First-principles data

At the r2SCAN+SOC level, ordered RbHg₀.₅Zn₀.₅F₃ (Fm-3m) shows a r2SCAN gap with the coupling of 2.24 eV.
At the r2SCAN+U level, Mg₃₀CoAlO₃₂ (P4/mmm) shows a density of 3.71 g/cm³ and an energy above competing phases of 27 meV/atom.
At the perturbation theory (r2SCAN) level, Ba₅OS₄ (R-3m) (temperature: 900, bands: hse06, carriers: electrons, doping: 19) shows an electronic permittivity, as AMSET was given it of 4.4.
According to SevenNet-l3i5 (machine-learned potential), a neutral Ag-on-Ca antisite defect in CaAgAl₆ (P4/mmm) (32-atom cell, from the pure elements) has a defect formation energy of 2.04 eV.
At the r2SCAN level, V₂Co₉Zn (P4/mmm) shows a permittivity at 633 nm (ε1) of -9.5 and a permittivity at 633 nm (ε2) of 41.
At the r2SCAN+rVV10 level, C₇H₁₉CoN₁₂ (P-1) shows a volume of 8.4 Å³/atom.
According to PBEsol, Ta₂Nb₂Re₃(110) surface (I4/mmm) has a surface energy of 3.21 J/m2.
At the r2SCAN level, La₅AlSi₂ (I4/mcm) shows a field gradient Vzz (Si) of 2.68 ×10²¹ V/m².
At the r2SCAN level, NaAlB₁₄ (Imma) shows an electron density of states mass of 0.99 m_e, an effective density of conduction states at 300 K of 2.5e+19 per cm³, a distance to the next conduction band of 1.36 eV, a hole mass of 0.84 m_e, a hole density of states mass of 0.84 m_e and an effective density of valence states at 300 K of 1.9e+19 per cm³.
According to r2SCAN+rVV10, Rb2CuCl7 (I4/mmm) has an energy above hull of 21 meV/atom, a cohesive energy of 2.74 eV/atom and a density of 2.96 g/cm³.
At the Boltzmann equation in PET-MAD, on a structure that the potential relaxed and DFT didn't level, Cs₂Hg₃SiTe₆ (C2/c) (temperature: 300) shows a mean width of the phonons, as a share of their frequency, at 300 K by the Boltzmann equation in a learned potential of 13.66 %.
At the HISS level, FeNi₆ (R-3) shows a calculated band gap of 0.00 eV.
At the r2SCAN level, Ca₄ZrN₄ (P-1) shows an energy of formation of -1.32 eV/atom.
At the r2SCAN level, Mg₃Ga₂ (P4/mbm) shows a bulk modulus of 52 GPa.
According to LDA+SOC, V₆ZnAu (Pm-3) has a net moment of 0.15 μB/atom.
According to r2SCAN, ordered In₀.₅Ga₀.₅Al₄As₂Bi₃ (Pm) has an energy of formation of -0.17 eV/atom.
At the r2SCAN+rVV10 level, K2Pd2UTe4 (C2/m) shows a field gradient Vzz (K) of -0.76 ×10²¹ V/m², a field gradient's asymmetry (K) of 0.45, a quadrupole coupling size (K) of 1.11 MHz and a highest NQR line (K) of 0.572 MHz.
At the HSE06+D3 level, an ultrathin sheet of LaFI₂ (P6₃/mmc) (1 layer) shows a surface electron affinity of 3.33 eV.
At the PBEsol level, AsRhF₆ (R-3) (remark: without LO-TO splitting) shows a top optical phonon of 527 cm-1.
At the r2SCAN level, Ca3SbO6 (C2/m) shows a plasma frequency of 0.65 eV, a rms Fermi velocity of 1.32 ×10⁵ m/s, a resistivity times mean free path of 168 ×10⁻¹⁶ Ω m², a lowest plasma frequency of 0.38 eV, a highest plasma frequency of 0.84 eV and a resistivity times mean free path along best axis of 109 ×10⁻¹⁶ Ω m².
At the PBEsol level, ScAl₂N₃ (I-4m2) shows a mean electron mass of 0.46 m_e.
According to r2SCAN+rVV10, PdSnTe₄ (P2/m) has a states at Fermi level with spin-orbit coupling of 0.44 per eV per atom.
According to r2SCAN, Zr₃Nb₂Ge₃ (P6₃/mcm) has an electrons per atom (filled shells, Zr 4d) of 3.1, a band centre from the Fermi level (filled shells, Zr 4d) of -2.18 eV, an electrons per atom (filled shells, Nb 4d) of 4.3, a band centre from the Fermi level (filled shells, Nb 4d) of -2.37 eV, an electrons per atom (filled shells, Ge 4s) of 1.3 and a band centre from the Fermi level (filled shells, Ge 4s) of -9.35 eV.
At the r2SCAN+U level, Li3Ni(CO3)(PO4) (P21/m) shows a field gradient Vzz (Ni) of -4.39 ×10²¹ V/m², a field gradient's asymmetry (Ni) of 0.73, a quadrupole coupling size (Ni) of 17.2 MHz, a highest NQR line (Ni) of 9.32 MHz, a field gradient Vzz (C) of 3.08 ×10²¹ V/m² and a field gradient's asymmetry (C) of 0.04.
At the r2SCAN level, LaBi₂O₄I (P4/mmm) (remark: without LO-TO splitting) shows a top optical phonon of 502 cm-1.
At the r2SCAN+rVV10 level, double-layer WFeCl₅ (remark: this method failed a lab check: normal stiffness) shows a normal stiffness of 51.7 GPa/nm.
At the r2SCAN level, Sr2MgGa (P4/mmm) shows a states at the Fermi level per eV per atom of its element (Sr 4d) of 0.62, a states at the Fermi level per eV per atom of its element (Ga 4s) of 0.044 and a states at the Fermi level per eV per atom of its element (Ga 4p) of 0.80.
At the PBEsol level, PbGe₄S₂Se₃ (R3m) shows a lowest optical phonon at the zone centre (negative if imaginary) of 33.96 cm⁻¹.
At the r2SCAN level, NbO (Pm-3m) (at 600 K) shows a cubic forces at classical thermal displacements percent of harmonic of 20, a four phonon percent of heat carrying phonons scattering of 25 and a tunnelling percent of conductivity of 2.
At the PBEsol level, NaLiCdI₄ (P2/m) shows a volume of 32.8 Å³/atom.
At the r2SCAN level, NbPdPtAl (P4mm) shows a wavelength (dip in reflectance) of 420 nm and a reflectance (dip in reflectance) of 41 %.
According to vdW-DF3-opt1, Sr₂O₅I (C2) has a density of states within about 0.2 eV of the Fermi level of 0.399 states/eV per atom.